Simulation summary

| Compound | Space group | System | Theory | Work function [eV] |
|---|---|---|---|---|
| tetragonal CoCu2Al2 | I4mm | (110) surface plane, 8.4 Å thick | PBEsol | 4.8 |
| orthorhombic BaZnGa2Si | Imm2 | (101) surface plane, Zn-terminated, with Ga beneath | r2SCAN | 4.3 |